{"compound": "YAu₂Ga", "space_group": "P6₃/mmc, hexagonal", "method": "r²SCAN", "interband ε2 (3 eV)": 11, "interband ε2 (5 eV)": 8.2}
{"compound": "Cs₅RbF₆", "space_group": "C2/m, monoclinic", "method": "r2SCAN + SOC", "valence spin splitting [meV]": 0.00, "valence spin splitting coefficient α [eV Å]": 0.00, "conduction spin splitting [meV]": 0.00, "conduction spin splitting coefficient α [eV Å]": 0.00}
{"compound": "CuGaSiTe₄", "space_group": "I4̄, tetragonal", "method": "r2SCAN+rVV10", "shear modulus [GPa]": 24, "Young's modulus [GPa]": 61}
{"compound": "monoclinic ZrO₂", "space_group": "P2₁/c, monoclinic", "system": "Oᵢ–Cl_O", "method": "r²SCAN", "binding energy (positive if they attract) (Cl_O(+1) + O_i(0) → Cl_O–O_i(+1)) [eV]": 0.26, "binding energy (positive if they attract) (Cl_O(+1) + O_i(-2) → Cl_O–O_i(-1)) [eV]": 0.90, "binding energy (positive if they attract) (Cl_O(0) + O_i(-2) → Cl_O–O_i(-2)) [eV]": 0.67}
{"compound": "ZnNi₂F₆", "space_group": "P4₂/mnm, tetragonal", "method": "r2SCAN+U", "energy above hull [meV/atom]": 1, "density [g/cm³]": 4.85}
{"compound": "ZnCd₃Te₃S", "space_group": "Cm, monoclinic", "method": "r2SCAN+D3(BJ)-ATM", "electron effective mass [electron masses]": 0.11}
{"compound": "a-Al₀.₄₉Si₀.₄₁Sc₀.₁O₁.₇₁", "method": "HSE", "remark": "a learned potential made the glass", "computed gap with tail states [eV]": 5.471}
{"compound": "Zr₃Rh₄", "space_group": "R3̄, rhombohedral", "method": "r²SCAN", "field gradient Vzz (Zr) [×10²¹ V/m²]": -3.85, "field gradient's asymmetry (Zr)": 0.58, "quadrupole coupling size (Zr) [MHz]": 16.4, "highest NQR line (Zr) [MHz]": 4.65}
{"compound": "NiPt₆Sb", "space_group": "Fmmm, orthorhombic", "method": "r²SCAN", "magnetic moment [μB per atom]": 0.2}
{"compound": "TiVMo2O10", "space_group": "P4", "method": "HSE", "remark": "doubtful", "computed widest gap near the Fermi level [eV]": 2.647}
{"compound": "ScZnGa5", "space_group": "P4/mmm", "method": "r²SCAN", "width of hyperbolic range [eV]": 0.00, "mean interband ε2 from 800 to 2500 nm": 61}
{"compound": "Sc₄SiN₂S", "space_group": "P6̄m2, hexagonal", "method": "r²SCAN", "resistivity times mean free path along worst axis [×10⁻¹⁶ Ω m²]": 269}
{"compound": "Ca3GaAl", "space_group": "Cmcm", "method": "r²SCAN", "resistivity times mean free path along worst axis [×10⁻¹⁶ Ω m²]": 18.2}
{"compound": "NiAl(110)/BaMg₂P₂(0001), fit 2", "method": "r2SCAN+rVV10", "remark": "this method failed a lab check: work of separation", "work of separation [J/m²]": 1.18}
{"compound": "Nb₃AlC₂", "space_group": "P6₃/mmc, hexagonal", "system": "dilute Ta impurity", "method": "r²SCAN", "heat of solution of Ta [eV]": -0.59, "heat of solution of Ta at saturation [eV]": -0.05, "change of volume by one atom of Ta [Å³]": -0.3}
{"compound": "MgAl4VO8", "space_group": "R3m", "method": "r2SCAN+U", "electron mass (in the ab plane) [m_e]": 0.43, "electron mass (along c) [m_e]": 0.37}
{"compound": "RbV₂IO₈", "space_group": "C2/m, monoclinic", "method": "r2SCAN shifted to the HSE06 gap", "refractive index at long wavelengths": 2.13, "electronic permittivity": 4.52, "refractive index at 589 nm": 2.29, "birefringence at long wavelengths": 0.112, "birefringence at 589 nm": 0.208, "onset of direct absorption at 1 per μm [eV]": 2.96}
{"compound": "monoclinic HfO₂", "space_group": "P2₁/c, monoclinic", "system": "Si_Hf–N_O", "method": "HSE", "binding energy (positive if they attract) (N_O(+2) + Si_Hf(0) → N_O–Si_Hf(+2)) [eV]": 1.88, "binding energy (positive if they attract) (N_O(-1) + Si_Hf(0) → N_O–Si_Hf(-1)) [eV]": 0.52}
{"compound": "CuV4S8", "space_group": "F-43m", "method": "r2SCAN + SOC", "orbital moments (spins along a, Cu) [μB]": 0.014, "orbital moments (spins along a, V) [μB]": -0.020}
{"compound": "La3AlO6", "space_group": "Cmc21", "system": "(110) surface, ending in O over La and O", "method": "r²SCAN", "surface energy [J/m²]": 0.9}
{"compound": "Nb2CoP", "space_group": "P21/m", "method": "r²SCAN", "nearest neighbours (Co–P) [Å]": 2.22, "nearest neighbours (Nb–Co) [Å]": 2.56, "nearest neighbours (Nb–P) [Å]": 2.59}
{"compound": "Sr₂Ga₇Sn", "space_group": "P4̄m2, tetragonal", "method": "r²SCAN", "unscreened plasma energy of free electrons [eV]": 5.54, "least unscreened plasma energy over polarisations [eV]": 2.50, "lowest plasmon [eV]": 12.72, "sunlight absorbed by an opaque piece [%]": 37, "daylight through a 10 nm film [%]": 16, "width of hyperbolic range [eV]": 0.23}
{"compound": "(101̄0)-oriented CaSe surface", "space_group": "P6₃/mmc, hexagonal", "method": "r²SCAN", "surface energy [J/m²]": 0.7}
{"compound": "PdNF", "space_group": "P-1", "method": "r2SCAN+rVV10", "resistivity times mean free path along worst axis [×10⁻¹⁶ Ω m²]": 128}
{"compound": "pyrite-type MgSe₂", "system": "O_Se defect", "method": "HSE", "transition level above valence band (0/-1) [eV]": 1.35, "transition level below conduction band (0/-1) [eV]": 1.29, "transition level above valence band (-1/-2) [eV]": 1.42, "transition level below conduction band (-1/-2) [eV]": 1.22}
{"compound": "Nb₇B₂", "space_group": "Cmmm, orthorhombic", "method": "r²SCAN", "density [g/cm³]": 8.22, "energy above competing phases [meV/atom]": 33, "cohesive energy [eV/atom]": 6.74, "states at Fermi level [per eV per atom]": 0.79}
{"compound": "HfSTe", "space_group": "P2/m, monoclinic", "system": "freestanding sheet, 4-layer-thick film", "method": "r2SCAN+D3(BJ)", "remark": "doubtful", "work function [eV]": 5.0}
{"compound": "TiTaW₂", "space_group": "F4̄3m, cubic", "method": "r²SCAN", "interband ε2 (3 eV)": 18, "interband ε2 (5 eV)": 20}
{"compound": "Ba₁₆CaPt₇O₂₄", "space_group": "Amm2, orthorhombic", "method": "HSE", "computed band gap with spin-orbit coupling [eV]": 1.78, "density [g/cm³]": 7.80, "energy above competing phases [meV/atom]": 11}
{"compound": "amorphous Ca-Al alloy (20 at.% Al, balance Ca)", "method": "r²SCAN", "remark": "a learned potential made the glass; not converged", "thermopower at 300 K [μV/K]": 3.5}
{"compound": "Cs3CdBr5", "space_group": "I4/mcm", "system": "holes", "method": "r2SCAN + SOC", "remark": "The holes are so heavy that they may hop rather than move in bands, which the calculation assumes", "Seebeck coefficient at 900 K (doping 1e+18 per cm³) [μV/K]": 779, "Seebeck coefficient at 900 K (doping 1e+19 per cm³) [μV/K]": 581, "Seebeck coefficient at 900 K (doping 1e+20 per cm³) [μV/K]": 382, "Seebeck coefficient at 900 K (doping 1e+21 per cm³) [μV/K]": 177}
{"compound": "KNa₂IrCl₆", "space_group": "R3, rhombohedral", "method": "HSE", "computed least direct gap [eV]": 3.81, "computed band gap with spin-orbit coupling [eV]": 3.64, "computed least direct gap with spin-orbit coupling [eV]": 3.65}